{"formula": "orthorhombic ZrGe", "sg": "Pnma, no. 62", "xc": "r2SCAN meta-GGA", "smallest cell that fits diamond(001) within 2% [Å²]": 76, "strain at the best simple match to diamond(001) [%]": 9.1}
{"formula": "orthorhombic La₃Cu₂In₇", "sg": "Cmmm, no. 65", "xc": "r2SCAN meta-GGA", "volume [Å³ per atom]": 25.4}
{"formula": "Sr5RhAg2", "sg": "C2/c", "xc": "r2SCAN meta-GGA", "field gradient Vzz (Rh) [×10²¹ V/m²]": -2.17, "field gradient's asymmetry (Rh)": 0.95, "field gradient Vzz (Ag) [×10²¹ V/m²]": -2.73, "field gradient's asymmetry (Ag)": 0.95}
{"formula": "tetragonal CrCoIrPdPtZn₃", "sg": "P4/nmm, no. 129", "xc": "r2SCAN meta-GGA", "volume [Å³ per atom]": 13.5}
{"formula": "orthorhombic Rb₂PdI₃Br", "sg": "Amm2, no. 38", "xc": "r2SCAN+rVV10", "energy above hull [meV/atom]": 32, "cohesive energy [eV/atom]": 2.85, "density [g/cm³]": 4.21, "formation energy with spin-orbit coupling [eV/atom]": -1.129}
{"formula": "triclinic ordered Ba₀.₂₅Sr₀.₇₅BiO₃", "sg": "P1, no. 1", "case": "holes", "xc": "r2SCAN with spin–orbit coupling", "remark": "The undoped crystal's own electrons and holes change the coefficient by 10 μV/K or more up to 10¹⁸ per cm³ at 600 K and up to 10¹⁹ at 900 K, and the second set's often at heavier doping and lower temperature too. Those values, of which some even have their sign reversed, hang on the gap, and on giving electrons and holes the same relaxation time. r2SCAN usually makes a gap too narrow. HSE06 gives these bands a gap of 0.96 eV", "highest power factor over relaxation time (300 K) [×10¹⁰ W/(m K² s)]": 19, "highest power factor over relaxation time (600 K) [×10¹⁰ W/(m K² s)]": 42, "highest power factor over relaxation time (900 K) [×10¹⁰ W/(m K² s)]": 55}
{"formula": "monoclinic NbWMoSe₆", "sg": "Cm, no. 8", "case": "at 2 GPa", "xc": "rVV10", "density of states within about 0.2 eV of the Fermi level [states/eV per atom]": 0.435}
{"formula": "Li3Pb", "sg": "Fm-3m", "case": "at 3 GPa", "xc": "DFT (PBEsol)", "density of states within about 0.2 eV of the Fermi level [states/eV per atom]": 0.293, "mean Fermi velocity [10⁵ m/s]": 8.871}
{"formula": "monoclinic ScSnF₅", "sg": "C2/c, no. 15", "xc": "r2SCAN meta-GGA", "electron density of states mass [m_e]": 1.3, "effective density of conduction states at 300 K [per cm³]": 3.5e+19, "distance to the next conduction band [eV]": 0.62, "hole mass [m_e]": 2.1, "hole density of states mass [m_e]": 2.4, "effective density of valence states at 300 K [per cm³]": 9.5e+19}
{"formula": "monoclinic InSbTe₃", "sg": "P2₁/m, no. 11", "case": "holes", "xc": "HSE06 with spin–orbit coupling", "Seebeck coefficient at 900 K (doping 1e+18 per cm³) [μV/K]": -45, "Seebeck coefficient at 900 K (doping 1e+19 per cm³) [μV/K]": -41, "Seebeck coefficient at 900 K (doping 1e+20 per cm³) [μV/K]": 0, "Seebeck coefficient at 900 K (doping 1e+21 per cm³) [μV/K]": 84}
{"formula": "hexagonal VS₂", "sg": "P6₃/mmc, no. 194", "xc": "HSE06+D3", "volume [Å³ per atom]": 16.3}
{"formula": "TeSe3O", "sg": "P1", "xc": "HSE06 with spin–orbit coupling", "undoped Seebeck coefficient (best conducting, 900 K) [μV/K]": 716}